DFT results

| Crystal | Space group | Functional | Eb^exc of the direct-exciton ground state [eV] | Lowest optically allowed excitonic transition energy [eV] | Index of refraction at 589 nm (excitons included) |
|---|---|---|---|---|---|
| ZrCl4 (zirconium tetrachloride) | I-42m, #121 | HSE06+BSE | 2.667 | 3.502 | 1.803 |